Computed values

NiAg [Pmma, no. 51] was studied in MACE-MPA-0 (machine-learned potential), where its volume of the conventional unit cell (Z = 2) equals 57.81 Å³.

Within MACE-MPA-0 (machine-learned potential), Sc2TiSiC [P4/mmm, no. 123] is found to have a volume of the conventional unit cell of 80.71 Å³, a number of atoms in the cell of 5 and a volume per atom of 16.14 Å³.

Within optB88-vdW, In2TiCl6 [C2/m, no. 12] is found to have a volume of the conventional unit cell of 485.7 Å³ and a number of atoms in the cell of 18.

Within r²SCAN+U, Be23CrO24 [P3m1, no. 156] is found to have a volume of the conventional unit cell of 341.3 Å³ and a number of atoms in the cell of 48.

LiGaSTe [I212121] was studied in DFT (PBEsol), where its volume of the conventional unit cell (16 atoms) equals 382.2 Å³.

CuMgO2 [Cmmm, no. 65] was studied in DFT (r2SCAN), where its volume of the conventional unit cell (Z = 4) equals 166.6 Å³.

Rb2AuBi [Cmcm, no. 63] was studied in DFT (r2SCAN), where its volume of the conventional unit cell (Z = 4) equals 636.1 Å³.

Within PET-MAD-S 1.6 (machine-learned potential), W2C3 [Imm2] is found to have a volume of the conventional unit cell (Z = 2) of 117.6 Å³.

Within PET-OMat-S (machine-learned potential), Cs4SnS4 [P-43m, no. 215] is found to have a volume of the conventional unit cell of 362.3 Å³ and a number of atoms in the cell of 9.

VCl4 [I222, no. 23] was studied in r²SCAN+U+rVV10, where its volume of the conventional unit cell (Z = 2) equals 279.9 Å³.

Within MACE-MPA-0 (machine-learned potential), CeRhCd2In3 [P-4m2] is found to have a volume of the conventional unit cell of 169.5 Å³ and a number of formula units Z of 1.

CaLaCu2O5 [P4/mmm, no. 123] was studied in DFT (r2SCAN), where its volume of the conventional unit cell (9 atoms) equals 103.4 Å³.